Computed values

formula	symmetry	theory	result
Ta2NbC3	P-3m1, trigonal	DFT (r2SCAN)	volume of the conventional unit cell 66.96 Å³; number of formula units Z 1
cubic LaAlO3	Pm-3m	PET-MAD-S 1.6 (machine-learned potential)	unit cell volume 53.86 Å³; number of atoms in the cell 5; volume per atom 10.77 Å³
Zn3Mo2O9	P21/m, monoclinic	DFT (r2SCAN)	volume of the unit cell (Z = 2) 409.9 Å³
Zn3SeTe2	P3m1	PET-OMAD-S (machine-learned potential)	cell volume V (6 atoms) 156.6 Å³